DFT results

compound	method	work of separation per unit area [J/m^2]	minimum interfacial distance [Å]	contact potential difference Φ(film) − Φ(substrate) [eV]
hexagonal La(0001) covered by Co₂Si(001)	r2SCAN+rVV10	3.28	2.36	1.53